First-principles data

Task: estimate the r2SCAN result for HgAl2O4 [Fd-3m].
Answer: hole effective mass in the heaviest direction 1.16 m_e, splitting between the top two valence bands at the VBM 0.00 eV, closest approach in energy of the next band to the lowest conduction band in the vicinity of the CBM 2.92 eV, smallest separation ΔE_min to the next band for near-edge hole states 0.00 eV, abs(Ec↑ − Ec↓) 0.00 eV and magnitude of the exchange splitting of the valence band edge 0.00 eV

Q: What does PBE give for MgCuO2 [P-4m2] (remark: doubtful: a missing or small moment may come from starting with too little spin, or none)?
A: The electronic density of states near the Fermi level (within about 0.2 eV) is 0.977 states/eV per atom, the average Fermi velocity is 1.320 10⁵ m/s and the highest spin moment of any atom is 0.000 Bohr magnetons.

Q: What does r2SCAN+U give for KCoMnF7 [C2/c]?
A: The maximum local magnetic moment is 3.21 Bohr magnetons, the μ_0M_s is 0.00 T and the min(E_non-FM) − EFM is -81 meV per magnetic atom.

Q: What does time-dependent LDA give for SrSiP₂ [I4̄2d]?
A: The main peak position of the TDDFT energy-loss function is 15.3 eV.

Q: What does PBEsol give for ordered AlAs₀.₅Sb₀.₅ [P4̄m2] (-2% isotropic strain within the (001) plane)?
A: The single-crystal elastic constant C33 is 105.8 GPa, the single-crystal elastic constant C44 is 42.08 GPa, the E(ε) − E(0) is 6.293 meV/atom, the ⟨σ∥⟩ (tension positive) is -1.982 GPa, the Poisson's ratio (Hill) is 0.287 and the polycrystalline longitudinal sound velocity is 5.224 km/s.

Q: What does r2SCAN give for Li3Cu [Pm-3m] (remark: doubtful: it includes the strain energy of another functional's geometry)?
A: The E_f is 0.08 eV atom⁻¹.

Task: estimate the r2SCAN result for NbTl₃O₄ [I4̄3m].
Answer: density 7.93 g/cc and E_coh per atom 4.62 eV atom⁻¹

Q: What does r2SCAN give for VZrSe₂ [P3̄m1]?
A: The calculated energy gap is 0.00 eV.

Task: estimate the PBEsol result for PbCaLi₂O₄ [I4̄2m].
Answer: static dielectric constant κ 12.2

Q: What does r2SCAN give for Na2Li3Hg2Bi5 [I4mm]?
A: The density is 8.11 g/cc, the signed distance to the hull of all other phases (positive above) is 33 meV/atom, the E_coh per atom is 1.92 eV atom⁻¹ and the density of states at the Fermi level is 0.30 per eV per atom.

Task: estimate the PBE result for Pt₅La [P6/mmm] (same cell size and shape as LaZn₅).
Answer: electronic density of states near the Fermi level (within about 0.2 eV) 0.731 states/eV per atom

Q: What does PBEsol, from the optical spectrum give for CaMg4B [P-3m1] (wavelength: 633, thickness: 10)?
A: The plasma frequency ωp of the free electrons is 4.98 eV.

Q: What does r2SCAN give for Zr3NbBe3Si3 [Amm2]?
A: The net magnetic moment μ is 0.00 μB per atom.

Q: What does r2SCAN give for RbCsSeO₄ [P3̄m1]?
A: The dominant Raman peak position (shifts > 50 cm⁻¹) is 837 cm^-1, the Raman scattering efficiency of the strongest peak above 50 cm⁻¹ is 112.9 10⁻⁹ per cm and steradian, the total Raman scattering efficiency above 50 cm⁻¹ (excluding LO modes) is 249.6 10⁻⁹ per cm and steradian and the contribution of the strongest Raman mode to the total peak area above 50 cm⁻¹ (without longitudinal optical modes) is 45 %.

Q: What does PET-MAD-S 1.6 (machine-learned potential) give for D022 Al₃Nb [I4/mmm] (+2% [110] uniaxial strain, lateral dimensions fixed)?
A: The lowest zone-center optical phonon frequency (negative if imaginary) is 184.2 cm^-1.

Task: estimate the GFN1-xTB (tight binding) result for Al₃PAs₂ [P3m1].
Answer: cell volume per atom 21.5 Å^3/atom